First-principles data

Within r²SCAN, trigonal Ba1 Ni2 P2 Sr1 [#164] is found to have a volume dependence of the magnetic moment, ∂ln m/∂ln V of 3.81 and a bulk modulus of elasticity of 78.8 GPa.
Within r²SCAN, cubic C3 Cs1 Mn1 N3 [#225] is found to have a volume dependence of the magnetic moment, ∂ln m/∂ln V of 0.37 and a bulk modulus of elasticity of 81.7 GPa.
Within r2SCAN+rVV10, monoclinic Cr1 Se6 Ta2 [#12] is found to have a volume dependence of the magnetic moment, ∂ln m/∂ln V of 0.31 and a bulk modulus of elasticity of 31.3 GPa.
Within r²SCAN, monoclinic F3 O1 Pd2 [#6] is found to have a volume dependence of the magnetic moment, ∂ln m/∂ln V of 0.18 and a bulk modulus of elasticity of 90.5 GPa.